Simulation summary

| formula | space group | theory | result |
|---|---|---|---|
| rhombohedral CaNi2Al | R-3m | PET-OMat-S (machine-learned potential) | unit cell volume (hexagonal axes, 12 atoms) 218.4 Å³ |
| tetragonal ordered InP0.5As0.25Sb0.25 | I-4 | r2SCAN | cell volume V 457.1 Å³; number of atoms in the cell 16 |
| hexagonal KGeP | P6_3mc | PET-OMAD-S (machine-learned potential) | volume of the conventional unit cell 147.6 Å³; number of atoms in the cell 6 |
| CSi9 | Cm | SevenNet-0 (machine-learned potential) | unit cell volume (20 atoms) 359.3 Å³ |
| Lu2In2Se5S | Cm | optB88-vdW | unit cell volume 561.5 Å³; number of atoms in the cell 20 |
| cubic Mg3TaN3F | Pm-3m | r2SCAN | volume of the conventional unit cell 81.12 Å³; number of atoms in the cell 8 |
| tetragonal TlTcO4 | I4_1/amd | r2SCAN | volume of the unit cell (Z = 4) 489.1 Å³ |
| Ge2SeTe | Pmn21 | r2SCAN+rVV10 | conventional cell volume (8 atoms) 208.4 Å³ |
| Co2NiCu4 | P1 | MACE-MPA-0 (machine-learned potential) | unit cell volume (7 atoms) 80.46 Å³; volume per atom 11.49 Å³ |
| ScAlNb2Te6 | P-3m1 | r2SCAN+rVV10 | unit cell volume 1132 Å³; number of atoms in the cell 40 |
| γ-CoV2O6 | P-1 | r2SCAN+U | unit cell volume 298.6 Å³; number of formula units Z 3; volume per atom 11.06 Å³ |
| orthorhombic Sc2MnNi3 | Cmmm | PBEsol | conventional cell volume (12 atoms) 167.8 Å³; volume per atom 13.99 Å³ |
| rhombohedral Y3Ni3Zn2N2 | R-3m | PBEsol | cell volume V (hexagonal axes) 917.1 Å³; number of formula units Z 6; volume per atom 15.29 Å³ |
| La4AsP2 | I-42d | r2SCAN | volume of the unit cell 751.8 Å³; number of formula units Z 4 |
| bixbyite-type Tm2S3 | - | revPBE | unit cell volume 2021 Å³; number of formula units Z 16 |
| monoclinic PdCo2AsTe | P2_1/m | SG4 | volume of the unit cell 158.7 Å³; number of formula units Z 2 |
| tetragonal LiSrP | P4/nmm | SOGGA | unit cell volume (Z = 2) 125.8 Å³; volume per atom 20.96 Å³ |
| La2SeS | Pmmn | r2SCAN+rVV10 | unit-cell volume 213.3 Å³; number of formula units Z 2 |
| tetragonal YRu2Ge2 | I4/mmm | r2SCAN | cell volume (10 atoms) 176.4 Å³ |
| Sr3N2 | P-3m1 | mBEEF | volume of the unit cell 130.7 Å³; number of formula units Z 1 |
| MgGa2GeP4 | I-4 | r2SCAN | unit cell volume 338.1 Å³; number of atoms in the cell 16; volume per atom 21.13 Å³ |
| monoclinic ScOsO4 | P2_1/c | r2SCAN | volume of the unit cell (Z = 2) 137.0 Å³; volume per atom 11.42 Å³ |
| Zr3Ta3SiGe2 | P-6 | PET-OMAD-S (machine-learned potential) | unit cell volume 161.3 Å³; number of atoms in the cell 9; volume per atom 17.92 Å³ |
| tetragonal TaAs | I4_1md | PBE | unit cell volume 141.1 Å³; number of formula units Z 4 |